AlHgBr4 (P-1, No. 2) / r²SCAN+rVV10 shifted to the HSE06 gap / refractive index at 589 nm (at 33° from b) 1.95 / refractive index at 589 nm (at 31° from a) 2.00 / refractive index at 589 nm (at 38° from c) 2.28
Li3Mn2HP4O14 (P1, No. 1) / r²SCAN+U shifted to the HSE06 gap / refractive index at 589 nm (at 38° from c) 1.60 / refractive index at 589 nm (at 41° from a) 1.60 / refractive index at 589 nm (at 59° from b) 1.63
Ba2TeCl2 (P-3m1, No. 164) / r²SCAN+rVV10 shifted to the HSE06 gap / refractive index at 589 nm (across c) 2.07 / refractive index at 589 nm (along c) 2.04
VFeLi4Te2O12 (P1, No. 1) / r²SCAN+U shifted to the HSE06 gap / refractive index at 589 nm (at 34° from b) 2.31 / refractive index at 589 nm (at 25° from a) 2.33 / refractive index at 589 nm (at 29° from c) 2.35
Cu2Sr2Cl7 (C2/m, No. 12) / r²SCAN+rVV10 shifted to the HSE06 gap / refractive index at 589 nm (at 11° from a) 0.00 / refractive index at 589 nm (along b) 1.70 / refractive index at 589 nm (at 19° from c) 1.75
LaMo3B4O12 (R32, No. 155) / r²SCAN+U shifted to the HSE06 gap / refractive index at 589 nm (across c) 2.01 / refractive index at 589 nm (along c) 1.93
Ba2PO3N (Pnma) / r²SCAN shifted to the HSE06 gap / refractive index at 589 nm (along a) 1.92 / refractive index at 589 nm (along b) 1.90 / refractive index at 589 nm (along c) 1.91
VCuF6 (P-1, No. 2) / r²SCAN shifted to the HSE06 gap / refractive index at 589 nm (at 51° from a) 1.74 / refractive index at 589 nm (at 53° from b) 1.82 / refractive index at 589 nm (at 39° from c) 1.88
GaFe2AgTe4 (I-42m, No. 121) / r²SCAN+rVV10 shifted to the HSE06 gap / refractive index at 589 nm (across c) 3.37 / refractive index at 589 nm (along c) 3.43
HgLa2S4 (C2/m, No. 12) / r²SCAN+rVV10 shifted to the HSE06 gap / refractive index at 589 nm (at 60° from a) 2.39 / refractive index at 589 nm (along b) 2.41 / refractive index at 589 nm (at 29° from c) 2.73
Tl2PbTe2O6 (R-3m, No. 166) / r²SCAN+rVV10 shifted to the HSE06 gap / refractive index at 589 nm (across c) 2.33 / refractive index at 589 nm (along c) 2.29
Ca2O2H2BrCl (P3m1, No. 156) / r²SCAN shifted to the HSE06 gap / refractive index at 589 nm (across c) 1.74 / refractive index at 589 nm (along c) 1.75
PdRbIO6 (P312, No. 149) / r²SCAN shifted to the HSE06 gap / refractive index at 589 nm (across c) 2.24 / refractive index at 589 nm (along c) 1.91
GdPbF5 (C2/c, No. 15) / r²SCAN shifted to the HSE06 gap / refractive index at 589 nm (at 40° from a) 1.73 / refractive index at 589 nm (along b) 1.74 / refractive index at 589 nm (at 43° from c) 1.75
PuAgRbS3 (P2_1/m, No. 11) / r²SCAN+rVV10 shifted to the HSE06 gap / refractive index at 589 nm (at 17° from c) 2.34 / refractive index at 589 nm (at 35° from a) 2.65 / refractive index at 589 nm (along b) 2.70
Cu2DyGdO2S2 (P4mm, No. 99) / r²SCAN shifted to the HSE06 gap / refractive index at 589 nm (across c) 2.69 / refractive index at 589 nm (along c) 2.55
Li2Sr3Zn2P4 (P-3m1) / r²SCAN shifted to the HSE06 gap / refractive index at 589 nm (across c) 3.15 / refractive index at 589 nm (along c) 3.21
CrKP2SeS6 (C2, No. 5) / r²SCAN+rVV10 shifted to the HSE06 gap / refractive index at 589 nm (perpendicular to the ab plane) 2.29 / refractive index at 589 nm (along b) 2.51 / refractive index at 589 nm (along a) 2.58
K4U3Si4O17 (C2/m) / r²SCAN+U shifted to the HSE06 gap / refractive index at 589 nm (along b) 1.67 / refractive index at 589 nm (perpendicular to the bc plane) 1.71 / refractive index at 589 nm (along c) 1.85
VCr2Li3O6 (C2/m, No. 12) / r²SCAN+U shifted to the HSE06 gap / refractive index at 589 nm (at 37° from a) 1.95 / refractive index at 589 nm (at 52° from c) 2.12 / refractive index at 589 nm (along b) 2.26
MgCdTe2 (P3m1) / r²SCAN+rVV10 shifted to the HSE06 gap / refractive index at 589 nm (across c) 2.71 / refractive index at 589 nm (along c) 2.68
ZnMnO5P (C2/c, No. 15) / r²SCAN+U shifted to the HSE06 gap / refractive index at 589 nm (along b) 1.83 / refractive index at 589 nm (nearly perpendicular to the bc plane) 1.87 / refractive index at 589 nm (at 3° from c) 2.03
CrPbCsCl6 (P312, No. 149) / r²SCAN+U+rVV10 shifted to the HSE06 gap / refractive index at 589 nm (across c) 1.84 / refractive index at 589 nm (along c) 1.77
CuTi3V2P6O24 (P1, No. 1) / r²SCAN+U shifted to the HSE06 gap / refractive index at 589 nm (at 58° from c) 1.92 / refractive index at 589 nm (at 56° from b) 1.94 / refractive index at 589 nm (at 32° from c) 2.32
alpha-SbO2 / r²SCAN shifted to the HSE06 gap / refractive index at 589 nm (along a) 2.25 / refractive index at 589 nm (along b) 2.13 / refractive index at 589 nm (along c) 2.24 [measured: refractive index 2 (cervantite, at 589 nm, single value listed), refractive index 2 (cervantite, at 589 nm)]
SnNpRbTe3 (P2_1/m, No. 11) / r²SCAN+rVV10 shifted to the HSE06 gap / refractive index at 589 nm (at 18° from c) 2.87 / refractive index at 589 nm (at 37° from a) 3.31 / refractive index at 589 nm (along b) 4.30
ScLi2RbSb2 (P-3m1, No. 164) / r²SCAN+rVV10 shifted to the HSE06 gap / refractive index at 589 nm (across c) 3.24 / refractive index at 589 nm (along c) 2.80
Mn3TeO8 (P1, No. 1) / r²SCAN+U shifted to the HSE06 gap / refractive index at 589 nm (at 31° from a) 2.45 / refractive index at 589 nm (at 14° from c) 2.59 / refractive index at 589 nm (at 32° from b) 2.75
NpBa2Cs3O6 (C2/m, No. 12) / r²SCAN shifted to the HSE06 gap / refractive index at 589 nm (nearly perpendicular to the ab plane) 1.90 / refractive index at 589 nm (at 9° from a) 1.93 / refractive index at 589 nm (along b) 1.94
CoK2CsH6 (R-3, No. 148) / r²SCAN shifted to the HSE06 gap / refractive index at 589 nm (across c) 1.80 / refractive index at 589 nm (along c) 1.79
NpCaTl2S4 (P2/m, No. 10) / r²SCAN+rVV10 shifted to the HSE06 gap / refractive index at 589 nm (at 38° from a) 2.73 / refractive index at 589 nm (along b) 2.86 / refractive index at 589 nm (at 21° from c) 2.91
MgFe2I8 (C2/m) / r²SCAN+U+rVV10 shifted to the HSE06 gap / refractive index at 589 nm (along b) 2.46 / refractive index at 589 nm (at 30° from c) 2.76 / refractive index at 589 nm (at 32° from a) 3.08